Calculated properties

## Ba2HfO4 (barium hafnium oxide) in I4/mmm, tetragonal
DFT-r2SCAN results
volume of the conventional unit cell (Z = 2): 233.9 Å³

## intermetallic Sc3RhZn2 in P-3m1, trigonal
DFT-r2SCAN results
unit cell volume (Z = 1): 106.6 Å³
volume per atom: 17.76 Å³

## YAgO2 in R-3m
SevenNet-l3i5 (machine-learned potential) results
unit cell volume (hexagonal axes): 205.0 Å³
number of formula units Z: 3

## XeF2 in I4/mmm, tetragonal
rVV10 results
unit-cell volume (Z = 2): 122.1 Å³

## intermetallic TaAl5 in Cm, monoclinic
r²SCAN+D3(BJ)+SOC results
cell volume V: 190.1 Å³
number of formula units Z: 2
volume per atom: 15.84 Å³

## Lu7Ir2Te2 (lutetium iridium telluride) in Imm2, orthorhombic
DFT-r2SCAN results
unit cell volume (Z = 2): 549.3 Å³

## LaAuAs (lanthanum gold arsenide) in P63/mmc, hexagonal
HISS results
cell volume V: 142.2 Å³
number of formula units Z: 2
volume per atom: 23.71 Å³

## KMg2BO3Br2 in R32
SevenNet-0 (machine-learned potential) results
conventional cell volume (hexagonal axes): 645.2 Å³
number of atoms in the cell: 27